Computed values

Crystal, Space group, System, Functional, Remark, Result
2H-molybdenum disulfide, -, "iron atom occupying a molybdenum lattice site (FeMo), growth conditions most conducive to defect formation", r2SCAN+rVV10 with HSE06 band edges, -, defect formation energy of the +2 charge state for E_F at the valence band edge 2.41 eV; defect formation energy of the +1 charge state for E_F at the valence band edge 2.11 eV; defect formation energy of the 0 charge state for E_F at the valence band edge 2.29 eV; defect formation energy of the -1 charge state for E_F at the valence band edge 3.03 eV; defect formation energy of the -2 charge state for E_F at the valence band edge 4.25 eV
CaTe₂O₅, P2₁/c, "calcium on the tellurium site (CaTe), crystallographic site 4e at (0.35, 0.14, 0.49), synthesis conditions most favoring the defect", r2SCAN with HSE06 band edges, further charges may be stable, defect formation energy of the 0 charge state for E_F at the valence band edge 2.74 eV; defect formation energy of the -1 charge state for E_F at the valence band edge 4.54 eV; defect formation energy of the -2 charge state for E_F at the valence band edge 6.57 eV